DFT results

HSE06 hybrid DFT gives Ba vacancy in BaAl(BO3)F2 (P-62c) (remark: further charges may be stable) a transition level below conduction band (+2/+1) of 7.83 eV, a transition level above valence band (+1/-2) of 1.32 eV and a transition level below conduction band (+1/-2) of 6.98 eV.

HSE06 hybrid DFT predicts that RbNdTe2 (R-3m) has a undoped Seebeck coefficient with scattering by density of states (900 K) of -40 μV/K.

DFT-LDA gives Pb2Cd2S3Se (R-3m) an elastic constant C33 of 106.7 GPa, an elastic constant C44 of 41.48 GPa, a Poisson's ratio (Hill average) of 0.307, a longitudinal speed of sound in a polycrystal of 3.949 km/s, a transverse speed of sound in a polycrystal of 2.084 km/s and an elastic Debye temperature of 245.8 K.

r2SCAN meta-GGA gives MgTa2Pd9 (P4/mmm, tetragonal) a permittivity at 633 nm (ε1) of 14 and a permittivity at 633 nm (ε2) of 39.

r2SCAN meta-GGA predicts that Ca2TiRh5Si2 (P4/mbm) has a mean interband ε2 from 800 to 2500 nm of 26.

r2SCAN meta-GGA predicts that double perovskite Ba2ScNbO6 has a lowest optical phonon at the zone centre (negative if imaginary) of 108.9 cm⁻¹.

r2SCAN meta-GGA predicts that NpRu2RhB2 (Cmmm) has a permittivity at 633 nm (ε1) of 1.6 and a permittivity at 633 nm (ε2) of 24.

r2SCAN meta-GGA predicts that Sc5Cu4Au (P4/mmm, tetragonal) has an interband ε2 (0.5 eV) of 82, an interband ε2 (0.75 eV) of 31, an interband ε2 (1 eV) of 13, an interband ε2 (1.25 eV) of 7.5, an interband ε2 (1.5 eV) of 6.7 and an interband ε2 (2 eV) of 6.0.

r²SCAN+rVV10 gives CsGeIBr2 (P4/mmm, tetragonal) an electrons per atom (filled shells, Cs 5p) of 6.0, a band centre from the valence band top (filled shells, Cs 5p) of -8.78 eV, an electrons per atom (filled shells, Ge 4s) of 1.9, a band centre from the valence band top (filled shells, Ge 4s) of -7.65 eV, an electrons per atom (filled shells, Ge 4p) of 1.8 and an electrons per atom (filled shells, I 5p) of 5.3.

DFT (PBEsol) gives Ni3Ge (I4/mmm, tetragonal) a resistivity times mean free path, ρλ (in the basal plane) of 11.77 10⁻¹⁶ Ω m² and a resistivity times mean free path, ρλ (along c) of 5.536 10⁻¹⁶ Ω m².

r2SCAN meta-GGA predicts that Pd6GaSn2 (P-62m, hexagonal) has an interband ε2 (0.5 eV) of 32, an interband ε2 (0.75 eV) of 14, an interband ε2 (1 eV) of 10, an interband ε2 (1.25 eV) of 7.3, an interband ε2 (1.5 eV) of 11 and an interband ε2 (2 eV) of 23.

r2SCAN meta-GGA gives Pt3AuB (C2/m, monoclinic) an interband ε2 (3 eV) of 11 and an interband ε2 (5 eV) of 8.1.